Li3CdSbO5 (P-1) was studied in r²SCAN, where its total magnetic moment per formula unit equals 0.00 μB. Within r²SCAN, SrMg2Se3 (Cmc21) is found to have a magnetic moment of 0.00 μB/formula unit. Within HSE06, dimolybdenum trioxide (No. 167) is found to have a total magnetic moment per formula unit of 0.00 μB. Within r2SCAN+U+rVV10, Co(HSeO3)2·2H2O (No. 14) is found to have a net magnetic moment of 3.00 μB/formula unit. MgHg5S6 (No. 5) was studied in HSE06, where its total magnetic moment equals 0.00 μB per formula unit. Within r2SCAN+rVV10, Cs6MgS4 (No. 186) is found to have a total magnetic moment per formula unit of 0.00 μB. AuMnS2 (No. 13) was studied in r²SCAN (remark: doubtful: it relaxed to a cell whose proportions differ from the given one's by over 8%; another spin order may be lower), where its magnetic moment per formula unit equals 4.0 μB. Within r²SCAN, Y3CoAl3 (No. 44) is found to have a magnetic moment of 0.67 μB per formula unit. Within r²SCAN, Hf2Ta2CN3 (No. 166) is found to have a net moment of 0.00 μB/formula unit. Eu3InO (No. 221) was studied in r²SCAN (remark: the magnetic order is undecided), where its magnetic moment per formula unit equals 0.00 μB. Within r2SCANh, CaLaMgTaO6 (No. 4) is found to have a magnetic moment of 0.00 μB/formula unit. Within r²SCAN, MnSn2TaO8 (No. 65) (remark: other calculations of this phase find no net moment) is found to have a magnetic moment of 4.00 μB/formula unit. Within r²SCAN, scheelite-type dysprosium orthovanadate (remark: 4f moments left out) is found to have a total spin moment per formula unit of 0.00 μB. Within PBEsol, Pb2TiTaO6 (No. 123) (remark: doubtful) is found to have a magnetic moment of 0.00 μB per formula unit. Within HSE12s, ScRhCoCd (No. 44) (remark: another spin order may be lower) is found to have a net magnetic moment of 1.56 μB/formula unit. Within r2SCAN+rVV10, Cs2Sc5S6 (No. 166) is found to have a total spin moment of 0.00 μB/formula unit.